Calculated properties

| compound | space group | case | functional | remark | result |
|---|---|---|---|---|---|
| Al2Ra3Ge2 | Immm, no. 71 | - | DFT (r2SCAN) | - | absorption cross section per unit volume of a small sphere in water from 400 to 700 nm 13 μm²/μm³; absorption cross section per unit volume of a small sphere in water from 700 to 1350 nm 4.3 μm²/μm³ |
| BiTiBaNaO6 | F-43m, no. 216 | +0.5% (001) biaxial strain | hybrid DFT (HSE06) | doubtful | hole effective mass (harmonic mean over directions) 1.274 m_e |
| Hf4BN2 (10-17) | R-3m, no. 166 | - | DFT (r2SCAN) | - | WF 3.97 eV |
| Ni4PdCo | P3m1, no. 156 | - | SCAN+rVV10 | - | net magnetization 0.85 Bohr magnetons per atom |